orthorhombic AgHf₂TeO₈ [Cmmm] by r2SCAN -> electron effective mass m_e* along the c direction 2.0 m₀, electron effective mass along [100] 2.3 m₀, electron effective mass along b 7.9 m₀
tetragonal CaScAs [I4/mmm] by r2SCAN -> EFG tensor eigenvalue V_zz for Ca -1.94 ×10²¹ V/m², (V_xx − V_yy)/V_zz at the Ca site 0.00, Ca NQCC (absolute value) 1.92 MHz, maximum calcium nuclear quadrupole resonance (NQR) frequency 0.411 MHz, EFG tensor eigenvalue V_zz for Sc -3.95 ×10²¹ V/m², (V_xx − V_yy)/V_zz at the Sc site 0.51